When HgSeWO₆ (P4̄2₁m) is calculated with rev-vdW-DF2, the unit cell volume (18 atoms) is 249.0 Å³. When Na₃AuO (sodium gold oxide) (Pm3̄m) is calculated with BEEF-vdW, the unit cell volume (5 atoms) is 99.73 Å³. When FeCoB2 (Pmn21) is calculated with DFT (PBEsol), the unit cell volume is 61.09 Å³ and the number of formula units Z is 2. When PuGe₃ (plutonium germanide) (Pm3̄m) is calculated with r2SCAN meta-GGA, the unit cell volume is 77.16 Å³ and the number of atoms in the cell is 4. We ran DFT (PBEsol) on Hg₅S₂Se₂Te (C2/m) and found that its unit cell volume is 456.7 Å³ and its number of formula units Z is 2. When RbSnSb (rubidium tin antimonide) (Imm2) is calculated with HSEsol, the unit cell volume (Z = 4) is 424.4 Å³. We ran HSE06+D3 on LiCaCl3 (Cmc21) and found that its unit cell volume is 449.5 Å³ and its number of formula units Z is 4. When In3BiSSeTe4 (Cm) is calculated with DFT-LDA, the unit cell volume (20 atoms) is 556.8 Å³ and the volume per atom is 27.84 Å³. When Li₂SO₄·H₂O (P1) is calculated with DFT (PBEsol), the unit cell volume (Z = 1) is 102.1 Å³. When V3AgS6 (R-3) is calculated with PET-OMat-S (machine-learned potential), the unit cell volume (hexagonal axes) is 554.7 Å³, the number of formula units Z is 3 and the volume per atom is 18.49 Å³. We ran r²SCAN+rVV10 on Na₂HfSe₃ (sodium hafnium selenide) (C2/m) and found that its unit cell volume is 558.2 Å³ and its number of atoms in the cell is 24. When B1 YN is calculated with PET-MAD-S 1.6 (machine-learned potential), the unit cell volume (Z = 4) is 118.2 Å³. We ran SevenNet-l3i5 (machine-learned potential) on SnSi₂O₆ (C2) and found that its unit cell volume is 265.8 Å³ and its number of formula units Z is 2. When PbHgSe2 (P-4m2) is calculated with DFT-LDA, the unit cell volume is 129.7 Å³, the number of atoms in the cell is 4 and the volume per atom is 32.42 Å³. We ran r2SCAN meta-GGA on HfZr₃N₄ (hafnium zirconium nitride) (Pmmm) and found that its unit cell volume is 95.56 Å³ and its number of atoms in the cell is 8. When CdZn₄S₅ (cadmium zinc sulfide) (Imm2) is calculated with DFT (PBEsol), the unit cell volume is 403.9 Å³ and the number of formula units Z is 2. When intermetallic Ba₂SrCaBi₂ (P4̄m2) is calculated with DFT (PBEsol), the unit cell volume is 236.3 Å³ and the number of formula units Z is 1. When PtSi₂ (platinum silicide) (Fm3̄m) is calculated with DFT-LDA, the unit cell volume is 187.7 Å³ and the number of formula units Z is 4. When Na5FBr4 (I4/mmm) is calculated with DFT (PBEsol), the unit cell volume is 510.2 Å³ and the number of atoms in the cell is 20. We ran r2SCAN meta-GGA on ZrAs (zirconium arsenide) (R3m) and found that its unit cell volume (hexagonal axes) is 245.7 Å³ and its number of atoms in the cell is 12. When Ga₆AsN₅ (P31m) is calculated with MACE-MPA-0+D3(BJ) (machine-learned potential), the unit cell volume (12 atoms) is 155.7 Å³. When Rb₂KRhF₆ (rubidium potassium rhodium fluoride) (Fm3̄m) is calculated with r2SCAN meta-GGA, the unit cell volume is 705.5 Å³ and the number of formula units Z is 4. We ran DFT (PBEsol) on intermetallic CaIrGa₆ (P4/mmm) and found that its unit cell volume (8 atoms) is 149.6 Å³. We ran DFT (PBEsol) on Os₂BeSi₂ (osmium beryllium silicide) (I4/mmm) and found that its unit cell volume (10 atoms) is 120.8 Å³. When Cu₆Si₂O₇ (P2/c) is calculated with SevenNet-0 (machine-learned potential), the unit cell volume (Z = 2) is 355.4 Å³. We ran DFT (PBEsol) on ZnCd₂S₂Se (Imm2) and found that its unit cell volume is 286.7 Å³ and its number of atoms in the cell is 12. When PI₃NH₃ (Cm) is calculated with r²SCAN+D4, the unit cell volume is 399.0 Å³ and the number of formula units Z is 2. When B₂NSb (R3m) is calculated with r²SCAN+rVV10, the unit cell volume (hexagonal axes) is 291.9 Å³ and the number of atoms in the cell is 24. We ran HSE06 hybrid DFT on AgCuNaPS₄ (I4̄) and found that its unit cell volume is 332.9 Å³ and its number of formula units Z is 2. When intermetallic NbRh₂Zn (I4/mmm) is calculated with DFT (PBEsol), the unit cell volume (Z = 2) is 114.6 Å³. When Li₆BBiN₂ (P1) is calculated with r2SCAN meta-GGA, the unit cell volume is 136.9 Å³ and the number of atoms in the cell is 10. We ran r2SCAN meta-GGA on Cu2CdO4 (I41/a) and found that its unit cell volume (28 atoms) is 298.5 Å³ and its volume per atom is 10.66 Å³.